DFT results

## LaCo$_4$B$_4$ (001) (P4$_2$/n), 3.8 Å thick
HSE06 results
remark: doubtful: it includes the strain energy of another functional's geometry
surface formation energy: 2.66 J m-2

## Fe5Si (P-3m1), (01-11) surface
r2SCAN results
surface formation energy: 2.42 J m-2

## Sc$_2$CoSi$_2$ (20$\bar{1}$) (C2/m), treated as non-magnetic
PBEsol results
surface formation energy: 1.43 J m-2

## cubic perovskite SrNbO$_3$ (310) (Pm$\bar{3}$m)
r2SCAN results
surface formation energy: 1.33 J m-2

## ScIr2Ga (P4/mmm), (001) surface, ending in half a plane of ScGa over 2 Ir
r2SCAN results
surface formation energy: 2.19 J m-2

## CaPd$_4$Sb$_2$ (110) (P4$_2$/mnm)
r2SCAN results
surface formation energy: 1.02 J m-2

## Mn2CuAl3 (Cmmm), (131) surface
r2SCAN results
surface formation energy: 1.49 J m-2

## ordered Sc$_{3.5}$Ga$_{1.5}$N (010) (Cmmm), Sc termination above Ga
r2SCAN results
surface formation energy: 0.84 J m-2

## C7H9BrCuN (C2/c), (110) surface, ending in half a plane of H over H (out of CH), CH (out of C2H), H, H, half a plane of C, C, C (out of C2H), C (out of CH), 3 H, C, half a plane of H and C
r²SCAN+rVV10 results
surface formation energy: 0.13 J m-2

## In5P2AsSb2 (Imm2), (100) surface, 4.4 Å film
SG4 results
remark: doubtful: it includes the strain energy of another functional's geometry
surface formation energy: 0.41 J m-2

## Al$_3$SbP$_2$ (010) (Cmc2$_1$)
r²SCAN+rVV10 results
surface formation energy: 0.88 J m-2

## BaSr$_2$Ga$_4$ (001) (Immm)
r2SCAN results
surface formation energy: 0.43 J m-2

## Zn$_9$Ga$_4$Te$_{11}$ (100) (Pm)
r2SCAN results
surface formation energy: 0.34 J m-2

## ordered Cs$_{0.25}$K$_{0.5}$Na$_{0.25}$Ge$_{0.5}$Si$_{0.5}$ (011) (Pnma)
r2SCAN results
surface formation energy: 0.32 J m-2

## CaY$_2$Cu$_6$ (10$\bar{1}$0) (P6/mmm), 12.5 Å thick
PBEsol results
surface formation energy: 1.46 J m-2

## YAu2 (I4/mmm), (001) surface, ending in Au over Y
r2SCAN results
surface formation energy: 1.34 J m-2